DFT results

With r2SCAN, we obtain for Sc2AuC (P63/mmc) a reflectance (450 nm) of 55 %, a reflectance (550 nm) of 53 %, a reflectance (633 nm) of 48 % and a reflectance (650 nm) of 47 %. With r2SCAN, we obtain for rhombohedral Rh2CuSn4 (R-3m, #166) a reflectance (450 nm) of 55 %, a reflectance (550 nm) of 52 %, a reflectance (633 nm) of 56 % and a reflectance (650 nm) of 56 %. With r2SCAN, we obtain for tetragonal Ba2Au5Si2 (P4/mmm, #123) a reflectance (450 nm) of 35 %, a reflectance (550 nm) of 47 %, a reflectance (633 nm) of 51 % and a reflectance (650 nm) of 52 %. With r2SCAN+rVV10, we obtain for rhombohedral Y8As3Te4Se (R-3m, #166) a reflectance (450 nm) of 25 %, a reflectance (550 nm) of 23 %, a reflectance (633 nm) of 19 % and a reflectance (650 nm) of 19 %. With r2SCAN, we obtain for Mn2AuS4 (Fd-3m) a reflectance (450 nm) of 33 %, a reflectance (550 nm) of 38 %, a reflectance (633 nm) of 32 % and a reflectance (650 nm) of 32 %. Calculations on tetragonal ScMgPd2 (P4/mmm, #123) with r2SCAN yield a reflectance (450 nm) of 37 %, a reflectance (550 nm) of 54 %, a reflectance (633 nm) of 57 % and a reflectance (650 nm) of 58 %. With r2SCAN, we obtain for orthorhombic Ca3MgSn (Cmcm, #63) a reflectance (450 nm) of 54 %, a reflectance (550 nm) of 57 %, a reflectance (633 nm) of 55 % and a reflectance (650 nm) of 55 %. With r2SCAN, we obtain for hexagonal BaPdZn (P-6m2, #187) a reflectance (450 nm) of 44 %, a reflectance (550 nm) of 55 %, a reflectance (633 nm) of 56 % and a reflectance (650 nm) of 55 %. With r2SCAN, we obtain for orthorhombic Ca2PdGe3 (Fmmm, #69) a reflectance (450 nm) of 43 %, a reflectance (550 nm) of 44 %, a reflectance (633 nm) of 41 % and a reflectance (650 nm) of 41 %. Calculations on ThNi2H2 (P6/mmm) with r2SCAN yield a reflectance (450 nm) of 53 %, a reflectance (550 nm) of 61 %, a reflectance (633 nm) of 63 % and a reflectance (650 nm) of 64 %. With r2SCAN+rVV10, we obtain for Tl2RhBr6 (Fm-3m) a reflectance (450 nm) of 28 %, a reflectance (550 nm) of 25 %, a reflectance (633 nm) of 21 % and a reflectance (650 nm) of 20 %. Calculations on hexagonal Sc3Zr3IrTe2 (P-62m, #189) with r2SCAN yield a reflectance (450 nm) of 41 %, a reflectance (550 nm) of 51 %, a reflectance (633 nm) of 53 % and a reflectance (650 nm) of 54 %.